tetragonal dipotassium hexachloroplatinate (I4/m, #87) was studied in r2SCAN+rVV10, where its energy above the convex hull equals 0.0 meV atom⁻¹, its cohesive energy (E_coh) equals 3.28 eV/atom, its calculated density equals 3.58 g/cc and its E_form (SOC) equals -1.526 eV/atom. Experiment gives K2PtCl6 (Fm-3m) a formation enthalpy of -299.5 kcal/mol (298 K). Experiment gives K2PtCl6 (cubic, Fm-3m) a density of 3.499 g/cm³ (297 K).